We ran r2SCAN with HSE06 band edges on an oxygen vacancy defect (Vac_O) in ordered Cd0.5Zn0.5O in Pna2_1, orthorhombic (site at 0.06 0.61 0.36, multiplicity 4, Wyckoff letter a) (remark: further charges may be stable) and found that its luminescence band width at 300 K for capture of a hole by the defect with charge 0 is 0.40 eV.

We ran r2SCAN with HSE06 band edges on O vacancy in ZnTi(BO3)2 in P21/c (site 4e at 0.06 0.67 0.9) (remark: further charges may be stable) and found that its luminescence band width at 300 K for capture of a hole by the defect with charge +1 is 0.57 eV.

We ran r2SCAN+rVV10 with HSE06 band edges on substitutional nitrogen on the oxygen site (N_O) in Sn3O4 in P2_1/c, monoclinic (Wyckoff 4e, x = 0.1, y = 0.2, z = 0.72) (remark: further charges may be stable) and found that its FWHM at 300 K of the luminescence from electron capture by a centre of charge 0 is 0.47 eV.

When substitutional fluorine on the oxygen site (F_O) in SiO2 in C222_1, orthorhombic (crystallographic site 8c, frac. coords. [0.16, 0.22, 0.95]) is calculated with r2SCAN with HSE06 band edges, the luminescence band width at 300 K for capture of a hole by the defect with charge 0 is 1.06 eV.